DFT-PBEsol gives La4S2TeSeH4 (space group C2/m) (-0.75% biaxial strain in the (010) plane) (remark: without LO-TO splitting) a highest optical phonon frequency at Γ of 1095 cm⁻¹.

r2SCAN+rVV10 predicts that Sr5SeS4 (space group C2/m) has a root mean square displacement (RMSD) of S along the crystallographic a axis at 298 K of 0.092 Å, an rms displacement of S along the b axis at 298 K of 0.092 Å and a u_rms,∥c(S, 298 K) of 0.092 Å.

DFT (r2SCAN) gives tetragonal Ti2Ga2Al (space group P4/m) a L* of 76, a CIELAB a* of 1, a b* coordinate in CIELAB colour space of 2 and a CIE 1976 a,b chroma of 3.

DFT (r2SCAN) gives Cs3TcH8 (space group I-42m) a bulk/shear modulus ratio of 2.46, a longitudinal sound velocity of 2.86 km s⁻¹, a transverse sound velocity of 1.47 km s⁻¹, an average sound speed v_avg of 1.64 km s⁻¹, a Debye temperature TD of 190 K and a minimum lattice thermal conductivity κ_min of 0.49 W/m·K.

DFT (r2SCAN) predicts that orthorhombic ScNiGa3 (space group Pnma) has an energy width of the hyperbolic regime of 0.00 eV, a chroma C* of 5, a CIE L* of 76.1, a redness (a*) of 4, a b* of -4 and a lowest plasma energy Ep over electric-field directions of 2.40 eV.

hybrid DFT (HSE06) gives AlB2-type yttrium diboride a DOS within ~0.4 eV of EF of 0.239 states/eV per atom.

r2SCAN+rVV10 gives monoclinic Ba2SiTe5 (space group Cm) a mass density of 5.07 g/cm^3.

r2SCAN+rVV10 gives NbOI3 (space group C2) a highest lattice vibrational frequency of 855 cm⁻¹, a highest Γ-point LO phonon wavenumber of 727 cm⁻¹, a mean vibrational frequency of 173 cm⁻¹, a Debye temperature ΘD based on the mean phonon frequency ⟨ω⟩ of 332 K, a widest phononic band gap of 257 cm⁻¹ and an E_ZPE of 32.2 meV atom⁻¹.

DFT (r2SCAN) predicts that Ag3SbBr2F6 (space group C2/m) has an E_above_hull of 2 meV atom⁻¹, a cohesive energy of 3.22 eV atom⁻¹, a mass density of 5.22 g/cm^3 and a spin-orbit-corrected formation energy per atom of -1.626 eV atom⁻¹.

hybrid DFT (HSE06) gives monoclinic CsCrP2Se3S4 (space group C2) a theoretical Eg (direct) of 2.83 eV.

DFT (r2SCAN) predicts that O on N's site next to O on N's site in Si2N2O (space group Cmc21) (remark: the host may rearrange around O_N–O_N(0)) has an Eb (O(N)^- + O(N)^+ -> (O(N)-O(N))^0, energy cost of separating the pair) of 1.95 eV.

r2SCAN and r2SCAN+rVV10 predicts that orthorhombic Ag2S3 (space group Fdd2) (remark: signs depend on the cell's orientation) has a Pockels coefficient r13 of 1.79 pm/V, a Pockels coefficient r51 of -1.75 pm/V, a Pockels coefficient r33 of 1.54 pm/V, a Pockels coefficient r23 of 1.21 pm/V and a Pockels coefficient r42 of 0.71 pm/V.

DFT (r2SCAN) predicts that rhombohedral Na4CeHo3S8 (space group R-3m) has an E_above_hull of 8 meV atom⁻¹, a mass density of 4.44 g/cm^3 and a net magnetic moment excluding Ho 4f moments of 1 μB per formula unit.

DFT (r2SCAN) predicts that orthorhombic Zr3SiSe (space group Cmcm) (+2.4% biaxial strain in the (001) plane, other dimensions held) has a lowest zone-centre optic mode frequency (negative when imaginary) of 72.42 cm⁻¹.

hybrid DFT (HSE06) predicts that orthorhombic SrZrNSF (space group Amm2) has a theoretical Eg (direct) of 2.53 eV and a theoretical SOC-corrected band gap of 2.52 eV.

r2SCAN+rVV10 shifted to the HSE06 gap gives Rb5PSe4Cl2 (space group Amm2) an absorption threshold for vertical transitions at α = 1 μm⁻¹ of 3.48 eV, a theoretical optical absorption onset relative to Eg of 0.62 eV, an absorption threshold for vertical transitions at α = 10 μm⁻¹ of 4.09 eV, an α_direct at λ = 589 nm of 0.00 per μm and an ideal PCE at 0.5 μm absorber thickness (direct transitions only) of 1.8 %.

r2SCAN with HSE06 band edges gives La on the Ta site in orthorhombic LaTa3O9 (space group Pnma) (site 8d at 0.22 0.0 0.28, in the growth that favours it most) a formation energy at the VBM for charge state +2 of 2.26 eV, a formation energy at the VBM for charge state +1 of 3.71 eV, a formation energy at the VBM for charge state 0 of 5.18 eV and a formation energy at the VBM for charge state -2 of 6.90 eV.

r2SCANh predicts that tetragonal Ga4GeTe4 (space group I-4) has a high-frequency dielectric constant of 9.85, a frequency of the softest optical mode at the Brillouin-zone center of 69 cm⁻¹ and a highest zone-centre vibrational frequency including the LO shift of 276 cm⁻¹.

r2SCAN+SOC predicts that the (001) surface of ScPdAg (space group Cmcm) (10.7 Å film) has an electron work function of 3.92 eV.

DFT (r2SCAN) predicts that Ca3ZrRh4 (space group P4/mmm) has an ωp of 4.85 eV, an RMS Fermi velocity of 6.47 ×10⁵ m/s, a resistivity–mean free path product (ρλ) of 14.9 ×10⁻¹⁶ Ω m², a minimum plasma frequency of 4.80 eV, a largest principal plasma frequency of 4.95 eV and a ρλ product along the best axis of 14.7 ×10⁻¹⁶ Ω m².

DFT (r2SCAN) gives hexagonal FeCo6Ge (space group P-6m2) a magnetization M of 1.59 μB per atom.

DFT-PBEsol predicts that monoclinic Al3BNAs2P (space group Cm) (remark: doubtful: it relaxed to a cell whose proportions differ from the given one's by over 8%) has a mean atomic volume of 16.5 Å3/atom.

optB88-vdW predicts that a neutral native Pt interstitial in monoclinic Pt3S2Se2Te2 (space group C2/m) (27-atom cell) has a DOS within ~0.4 eV of EF of 0.296 states/eV per atom.

DFT (r2SCAN) predicts that spinel CuAl5S8 (remark: signs depend on the cell's orientation) has an ionic Pockels coefficient r41 of 0.18 pm/V.